Ti3NbMo2C6 (C2/m)
functional: r²SCAN
r2SCAN logarithmically averaged phonon energy ħω_log: 26.9 meV
r2SCAN London penetration depth λ$_{L}$ in the clean limit: 61 nm
clean-limit coherence length (r2SCAN): 24 nm
relative width of the superconducting gap distribution on the Fermi surface (r2SCAN functional): 33 %
twice the first moment of the Eliashberg function α²F(ω) in r2SCAN: 1409 meV²
depairing current density J$_{d}$ of the defect-free crystal: 110 MA/cm²